DFT results

r²SCAN+U+rVV10 gives Cl₆Co₂Cs in C2/m a net spin moment of 0.0 μB per atom. r²SCAN+U+rVV10 predicts that C₆H₁₂CaMnO₁₂ in C2/c has a ΔHf of -1.2 eV atom⁻¹. r²SCAN gives aluminum antimonate (AlSbO₄) in C2/m a compression modulus of 183 GPa. r²SCAN with HSE06 band edges predicts that C vacancy in 3C-SiC in F-43m (in the growth that favours it most) has a ΔEf(q = +2) with the Fermi energy at the VBM of 0.59 eV. r²SCAN predicts that Sr4Ir6O19 in I23 has an rms vibrational amplitude of strontium along a single axis at T = 0 K of 0.045 Å, an rms vibrational amplitude of iridium along a single axis at T = 0 K of 0.026 Å and an rms vibrational amplitude of oxygen along a single axis at T = 0 K of 0.056 Å. r²SCAN predicts that Cu₃Fe₂Pt₄ in C2/m has a magnetic moment at the Fe site of 3.38 μB. r²SCAN gives IrRu₂W in Ama2 a nearest-neighbour Ru–Ir distance of 2.69 Å, a closest Ru–Ru contact distance of 2.69 Å and a nearest-neighbour W–Ru distance of 2.69 Å. r²SCAN gives the (20-1) surface of Nb2Se in C2/m (ending in Se over Nb and Nb) an electron work function of 3.9 eV. HSE06+SOC gives AgGeSc in P6̄2m an intrinsic carrier density at 300 K of 2.1e+20 cm^-3, an intrinsic carrier density at 600 K of 2.8e+20 cm^-3 and an intrinsic carrier density at 900 K of 3.8e+20 cm^-3. r²SCAN+rVV10 with HSE06 band edges gives Pm-3m AuZn(100) on Pnna GeAsSe(001) (remark: this method failed a lab check: a barrier's change between two metals on one substrate) an n-SBH of 0.752 eV and a p-SBH of 1.53 eV. r²SCAN+rVV10 predicts that BiPdSr in P6₃/mmc has a spectral extent of optical hyperbolicity of 0.48 eV and a ⟨ε2^inter⟩ (800–2500 nm) of 9.4. r²SCAN gives In₂Ir₃Sr in P6/mmm a mass density of 12.22 g/cm³, a mean nearest-neighbour (NN) spacing of 2.802 Å, an a of 5.735 Å, a lattice parameter c of 4.266 Å and a mean bond length between the In site and its 6 nearest neighbours of 2.700 Å.